Computed values

Calculations on Nb<sub>2</sub>PbLi<sub>2</sub>O<sub>7</sub> (I4/mmm, No. 139) with DFT-PBEsol yield a unit cell volume (Z = 2) of 281.9 Å³.
With DFT-PBE, we obtain for HgZnAsBr (P3m1, No. 156) a cell volume V (Z = 1) of 115.0 Å³.
Calculations on ordered Sn<sub>0.5</sub>Ge<sub>0.5</sub>Se (Cm, No. 8) with DFT-PBE yield a volume of the conventional unit cell (16 atoms) of 415.4 Å³.
Calculations on BiAu<sub>2</sub>K<sub>3</sub>CsSb (Pm, No. 6) with DFT-PBEsol yield a volume of the conventional unit cell (8 atoms) of 284.9 Å³.
Calculations on NaCl-type YbS with PBE+D3 yield a conventional cell volume of 165.5 Å³ and a number of atoms in the cell of 8.
Calculations on AlGaSb<sub>2</sub> (Pmm2, No. 25) with PET-MAD-S 1.6 (machine-learned potential) yield a unit cell volume of 350.7 Å³ and a number of formula units Z of 3.
With DFT-HSE06, we obtain for BiCd<sub>2</sub>SbO<sub>6</sub> (R3, No. 146) a unit cell volume (hexagonal axes, 30 atoms) of 410.9 Å³.
With HSE06+D3, we obtain for TlBi4O4Cl7 (Cc) a conventional cell volume (Z = 4) of 1304 Å³ and a volume per atom of 20.38 Å³.
With DFT-r2SCAN, we obtain for LiAcS<sub>2</sub>O<sub>8</sub> (P-3m1, No. 164) a conventional cell volume (Z = 1) of 160.9 Å³.
Calculations on KB<sub>5</sub>C (Pmc2<sub>1</sub>, No. 26) with DFT-r2SCAN yield a unit cell volume of 140.0 Å³ and a number of formula units Z of 2.
Calculations on ordered SnS<sub>1.5</sub>Se<sub>0.5</sub> (Pm, No. 6) with vdW-DF-cx yield a cell volume (6 atoms) of 143.7 Å³.
With DFT (LDA), we obtain for C10H8 (P21/c) a unit-cell volume of 307.0 Å³ and a number of formula units Z of 2.
With BEEF-vdW, we obtain for ordered Ta<sub>0.2</sub>Nb<sub>0.8</sub> (P-1, No. 2) a unit cell volume of 91.20 Å³ and a number of atoms in the cell of 5.
With DFT-r2SCAN, we obtain for GaIn<sub>17</sub>Au<sub>6</sub>Ni<sub>3</sub> (P31m, No. 157) a cell volume V of 591.8 Å³, a number of atoms in the cell of 27 and a volume per atom of 21.92 Å³.
Calculations on Ga<sub>3</sub>YN<sub>4</sub> (Pmmm, No. 47) with DFT-PBEsol yield a unit cell volume (8 atoms) of 86.50 Å³.
With DFT-r2SCAN, we obtain for AuNiAs<sub>4</sub> (P2<sub>1</sub>/c, No. 14) a volume of the conventional unit cell (12 atoms) of 214.9 Å³ and a volume per atom of 17.91 Å³.